compound	space group	case	method	remark	result
Ga3InN4	P3m1	antisite N on the In sublattice (N_In)	r2SCAN with HSE06 band edges	-	unpaired electrons (charge +2) 0.00; unpaired electrons (charge +1) 1; unpaired electrons (charge 0) 0.00
AuPtRhMn	Pmmm	-	DFT-PBEsol	-	volume 14.6 Å³/atom
SrNaSb	P6_3/mmc	+1% uniaxial strain along [1-100]	hybrid DFT (HSE06)	-	lattice constant a 5.683 Å; lattice constant c 6.906 Å; density 4.032 g/cm³; mean distance to the nearest neighbour 3.326 Å; shortest distance from Sb to its first shell of neighbours 3.263 Å; longest distance from Sb to its first shell of neighbours 3.752 Å
MgSeO4	Cmcm	F at the O position (F_O), site 8f at 0 0.24 0.04	r2SCAN with HSE06 band edges	-	unpaired electrons (charge +1) 0.00; unpaired electrons (charge 0) 1; unpaired electrons (charge -1) 0.00
Hf2BN	Cmcm	-	mBEEF	-	density of states within about 0.2 eV of the Fermi level 0.272 states/eV per atom
AuAgBa2Sb2	P-6m2	neutral antisite Ag on the Ba sublattice (Ag_Ba), 24-atom cell	DFT (r2SCAN)	-	mean outward shift of the defect site's first shell of neighbours -0.022 Å; largest shift of a host atom 0.102 Å
PtAg6F12	R-3	(0001) slab, terminated by 3 F over 3 F and 3 Ag	DFT (r2SCAN)	-	tensile surface stress averaged over directions 0.8 N/m
Ca2PtSi2	C2/m	-	r2SCAN+DMFT at 600 K with a fixed double counting, paramagnetic	-	paramagnet's gap by DMFT 0.0 eV; mass enhancement by DMFT 1.01; electronic heat capacity coefficient γ by DMFT, per formula unit 3.9 mJ/(mol K²); instantaneous local moment by DMFT 0.803 μB; lasting local moment by DMFT 0.00 μB
TiGe2O6	P4_2/mnm	-	hybrid DFT (HSE06)	-	calculated band gap 3.27 eV
La4S3	R-3m	-	r2SCAN+rVV10	-	plasma frequency 2.50 eV; rms Fermi velocity 3.95 ×10⁵ m/s; resistivity times mean free path 34.1 ×10⁻¹⁶ Ω m²; lowest plasma frequency 0.87 eV; highest plasma frequency 3.00 eV; resistivity times mean free path along best axis 24.1 ×10⁻¹⁶ Ω m²
ScAlN2(010) [Pmc2_1] [wurtzite (10-10)] grown on GaSe(0001) [P-6m2]	-	-	r2SCAN+rVV10	-	work of separation 0.572 J/m²; shortest distance across 3.13 Å; interface dipole -0.280 eV
CaIn2Bi2	Cmcm	-	r2SCAN+rVV10	-	states at Fermi level with spin-orbit coupling 0.43 per eV per atom
AuIrCa6Sr2	Fm-3m	-	DFT (r2SCAN)	-	permittivity at 633 nm (ε1) -5.8; permittivity at 633 nm (ε2) 7.7
KCsTe5	Cm	-	r2SCAN+rVV10	-	elastic constant (C46) -4.4 GPa
Al2Pd4Mg3	P-3m1	Cd at the Pd position (Cd_Pd) (8-fold site), 1 in 16	N12	-	density of states within about 0.4 eV of the Fermi level 0.348 states/eV per atom
SnSi3	P3m1	at 2 GPa	AM05	-	volume 22.8 Å³/atom
Nb4TaB6	Cmmm	-	DFT (r2SCAN)	-	reflectance (450 nm) 47 %; reflectance (550 nm) 51 %; reflectance (633 nm) 53 %; reflectance (650 nm) 54 %
MnTlKF6	P-31c	-	r2SCAN+U	-	volume 17.6 Å³/atom
Al9Cu4Ni2	P-3m1	at 20 GPa	PET-OMat-S (machine-learned potential)	-	volume 12.7 Å³/atom
Y6ZnGe2S14	P3	-	DFT (r2SCAN)	-	bulk modulus 64 GPa
Pt2AsTe	P-6m2	-	DFT (r2SCAN)	-	plasma frequency 6.34 eV; rms Fermi velocity 7.05 ×10⁵ m/s; resistivity times mean free path 9.45 ×10⁻¹⁶ Ω m²; lowest plasma frequency 6.03 eV; highest plasma frequency 6.92 eV; resistivity times mean free path along best axis 8.00 ×10⁻¹⁶ Ω m²
NbTaC	P3m1	-	DFT (r2SCAN)	-	lattice constant a 3.123 Å; lattice constant c 4.963 Å; density 11.32 g/cm³; mean distance to the nearest neighbour 2.192 Å; shortest distance between two atoms 2.187 Å
Ba4CaCu3O9	Pm-3n	at 300 K	DFT (r2SCAN)	-	cubic forces at classical thermal displacements percent of harmonic 19; four phonon percent of heat carrying phonons scattering 10; tunnelling percent of conductivity 26
BaSm2Te4	Pnma	(100) surface	r2SCAN+rVV10	4f levels left out	surface ionization energy 4.64 eV